Computed values

ZrSiO4 [P21/c] / rigid-ion Morse (force field) / unit-cell volume 125.5 Å³ / number of atoms in the cell 12